{"compound": "AsNNiSr2", "space_group": "P4/mmm", "method": "DFT (r2SCAN)", "width of hyperbolic range [eV]": 2.26, "mean interband ε2 from 800 to 2500 nm": 4.3}
{"compound": "Cu4Sc2Zn3", "space_group": "C2/m", "method": "DFT (r2SCAN)", "width of hyperbolic range [eV]": 0.00, "mean interband ε2 from 800 to 2500 nm": 41}
{"compound": "CaCu3Ge", "space_group": "Cmcm", "method": "DFT (r2SCAN)", "width of hyperbolic range [eV]": 0.00, "mean interband ε2 from 800 to 2500 nm": 45}
{"compound": "Mg4Ni2Sn5", "space_group": "P2/m", "method": "DFT (r2SCAN)", "width of hyperbolic range [eV]": 0.00, "mean interband ε2 from 800 to 2500 nm": 57}
{"compound": "CNZr2", "space_group": "P4/mmm", "method": "DFT (r2SCAN)", "width of hyperbolic range [eV]": 0.00, "mean interband ε2 from 800 to 2500 nm": 12}
{"compound": "Sr2Rh3CuZn4", "space_group": "P-4m2", "method": "DFT (r2SCAN)", "width of hyperbolic range [eV]": 0.00, "mean interband ε2 from 800 to 2500 nm": 38}
{"compound": "Y2Cd3Pb3", "space_group": "Pmmm", "method": "DFT (r2SCAN)", "width of hyperbolic range [eV]": 0.00, "mean interband ε2 from 800 to 2500 nm": 48}
{"compound": "BiCoLa4", "space_group": "C2/m", "method": "DFT (r2SCAN)", "width of hyperbolic range [eV]": 0.00, "mean interband ε2 from 800 to 2500 nm": 39}
{"compound": "AlLaRu", "space_group": "Pnma", "method": "DFT (r2SCAN)", "width of hyperbolic range [eV]": 0.00, "mean interband ε2 from 800 to 2500 nm": 43}
{"compound": "AlCu3Zr2", "space_group": "P63/mmc", "method": "DFT (r2SCAN)", "width of hyperbolic range [eV]": 0.00, "mean interband ε2 from 800 to 2500 nm": 41}
{"compound": "PtCu2Sn8", "space_group": "C2/m", "method": "DFT (r2SCAN)", "width of hyperbolic range [eV]": 0.00, "mean interband ε2 from 800 to 2500 nm": 63}
{"compound": "VW7", "space_group": "P4/mmm", "method": "DFT (r2SCAN)", "width of hyperbolic range [eV]": 0.00, "mean interband ε2 from 800 to 2500 nm": 27}
{"compound": "ErGa4Ni", "space_group": "Cmcm", "method": "DFT (r2SCAN)", "width of hyperbolic range [eV]": 0.00, "mean interband ε2 from 800 to 2500 nm": 43}
{"compound": "Al3RhRu2Sc3", "space_group": "P-62m", "method": "DFT (r2SCAN)", "width of hyperbolic range [eV]": 0.00, "mean interband ε2 from 800 to 2500 nm": 52}
{"compound": "Ba2Ga3InPd4", "space_group": "P-4m2", "method": "DFT (r2SCAN)", "width of hyperbolic range [eV]": 0.00, "mean interband ε2 from 800 to 2500 nm": 38}
{"compound": "MgNdPt", "space_group": "P-62m", "method": "DFT (r2SCAN)", "width of hyperbolic range [eV]": 0.00, "mean interband ε2 from 800 to 2500 nm": 39}
{"compound": "Mg8NiZn2", "space_group": "C2/m", "method": "DFT (r2SCAN)", "width of hyperbolic range [eV]": 0.00, "mean interband ε2 from 800 to 2500 nm": 44}
{"compound": "Mo3Ta2Ti2", "space_group": "C2/m", "method": "DFT (r2SCAN)", "width of hyperbolic range [eV]": 0.00, "mean interband ε2 from 800 to 2500 nm": 56}
{"compound": "Mg4Au3Ge", "space_group": "P4/mmm", "method": "DFT (r2SCAN)", "width of hyperbolic range [eV]": 0.00, "mean interband ε2 from 800 to 2500 nm": 43}
{"compound": "PdS3Se2Y6", "space_group": "C2/m", "method": "DFT (r2SCAN)", "width of hyperbolic range [eV]": 0.00, "mean interband ε2 from 800 to 2500 nm": 29}
{"compound": "AuMg5", "space_group": "P-62m", "method": "DFT (r2SCAN)", "width of hyperbolic range [eV]": 0.00, "mean interband ε2 from 800 to 2500 nm": 50}
{"compound": "Au2BaGaGe", "space_group": "I-4m2", "method": "DFT (r2SCAN)", "width of hyperbolic range [eV]": 0.00, "mean interband ε2 from 800 to 2500 nm": 34}
{"compound": "Al2Cu2NbTa", "space_group": "Amm2", "method": "DFT (r2SCAN)", "width of hyperbolic range [eV]": 0.00, "mean interband ε2 from 800 to 2500 nm": 50}
{"compound": "Ni6In2AlSn3", "space_group": "Pmm2", "method": "DFT (r2SCAN)", "width of hyperbolic range [eV]": 0.00, "mean interband ε2 from 800 to 2500 nm": 32}